crystal, space group, case, theory, remark, result
monoclinic ZrO2, P21/c, Al on Zr's site next to Sc on Zr's site, PBE0, the host may rearrange around Al_Zr–Sc_Zr(0), "Eb (Al_Zr^{0} + Sc_Zr^{0} -> (Al_Zr–Sc_Zr)^{0}, isolated defects minus complex) 1.12 eV"
monoclinic Na2CdSnSe2S2, C2, -, r²SCAN+rVV10, -, mean net atomic charge of Na from Bader analysis 0.86 e; mean net atomic charge of Cd from Bader analysis 0.92 e; mean net atomic charge of Sn from Bader analysis 1.45 e; mean net atomic charge of Se from Bader analysis -0.97 e; mean net atomic charge of S from Bader analysis -1.08 e
CsCl-type YbRu, -, -, DFT-r2SCAN, -, theoretical energy band gap 0.00 eV
orthorhombic YPt2In5, Immm, -, DFT-r2SCAN, -, ρλ product along the least favorable axis 21.2 ×10⁻¹⁶ Ω m²
La2MgO2Se2, P-4m2, -, DFT-r2SCAN, -, rms atomic displacement of lanthanum per Cartesian direction at 0 K 0.033 Å; rms atomic displacement of magnesium per Cartesian direction at 0 K 0.059 Å; rms atomic displacement of oxygen per Cartesian direction at 0 K 0.056 Å; rms atomic displacement of selenium per Cartesian direction at 0 K 0.045 Å
NbP(001) [I4_1md]/ZrC(100) [Fm-3m] stack, -, -, r²SCAN+rVV10, -, d_min (film–substrate) 2.14 Å
CsAgMoCl6, P312, -, r²SCAN+U+rVV10 shifted to the HSE06 gap, -, theoretical absorption edge offset above Eg 0.13 eV; optical absorption edge at 10 μm⁻¹ (direct transitions only) 1.55 eV; direct optical absorption coefficient α at λ = 589 nm 0.36 per μm; maximum theoretical PV efficiency for a 0.5-micrometer-thick absorber (direct absorption only) 21.4 %
monoclinic Ca3Y3P3Te2S, Cm, -, DFT-r2SCAN, -, enthalpy of formation -1.87 eV/atom
Sr4BiAs2, I-42d, -, r²SCAN+rVV10, -, bulk modulus B 38 GPa
Ti3GaN, Pm-3m, -, DFT-r2SCAN, -, reflectance trough wavelength 720 nm; reflectivity at the bottom of the spectral dip 42 %
cubic TaIrSi, F-43m, -, PBEsol on HSE06 bands+SOC, -, isotropic average of the electron mobility at T = 300 K 599.6 cm²/(V s); electron mobility along the stress direction at 300 K 599.6 cm²/(V s); average μe perpendicular to the stress direction at T = 300 K 599.6 cm²/(V s); directionally averaged hole mobility at 300 K 103.1 cm²/(V s); hole mobility along the stress direction at 300 K 103.1 cm²/(V s); 300 K mobility of holes averaged over directions perpendicular to the stress 103.1 cm²/(V s)
monoclinic HfTi2NiPd3As4, Pm, -, DFT-r2SCAN, -, cell volume per atom 16.6 Å³/atom
dolomite-type MgSn(BO3)2, -, substitutional nitrogen on the oxygen site, DFT-HSE06, -, charge-state transition level (2+/3+) referenced to the VBM 0.41 eV; charge-state transition level (2+/3+) under the CBM 5.44 eV; charge-state transition level (+/2+) referenced to the VBM 1.03 eV; charge-state transition level (+/2+) under the CBM 4.82 eV; charge-state transition level (0/+) referenced to the VBM 1.67 eV; charge-state transition level (0/+) under the CBM 4.17 eV
sulvanite-type Cu3VTe4, P-43m, self-trapped hole, r²SCAN+rVV10, no self-trapped carrier was found, self-trapping energy 0.00 eV
rhombohedral Sr2Ag7, R-3m, -, DFT-r2SCAN, -, mean net atomic charge of Sr from Bader analysis 1.37 e; mean net atomic charge of Ag from Bader analysis -0.39 e
tetragonal RbCoBr4, I4_1/amd, -, DFT-HSE06, -, theoretical energy band gap 2.25 eV